Computed values

According to r²SCAN, the Y-Pd-In compound Y2Pd2In in P4/mbm has a field gradient Vzz (Y) of 3.98 ×10²¹ V/m², a field gradient's asymmetry (Y) of 0.15, a field gradient Vzz (Pd) of 12.4 ×10²¹ V/m², a field gradient's asymmetry (Pd) of 0.30, a quadrupole coupling size (Pd) of 198 MHz and a highest NQR line (Pd) of 58.2 MHz.
At the r²SCAN+rVV10 level, In2HfBr5Cl in I4mm shows a layer thickness between outermost nuclei of 5.01 Å, a layer strain when freed of 0.6 %, a layer spacing in the crystal of 5.12 Å and a shortest contact between layers of 3.68 Å.
According to r²SCAN, LaY2Mg3Rh2Pt in Amm2 has an absorption of a small sphere in water (400 to 700 nm) of 18 μm²/μm³ and an absorption of a small sphere in water (700 to 1350 nm) of 5.1 μm²/μm³.
At the r²SCAN+rVV10 level, In2(N2H6)F8·2H2O in P-1 shows an elastic constant (C44) of 31.2 GPa, an elastic constant (C55) of 19.3 GPa, an elastic constant (C66) of 25.1 GPa, an elastic constant (C14) of -4.5 GPa, an elastic constant (C15) of -6.3 GPa and an elastic constant (C16) of -11.6 GPa.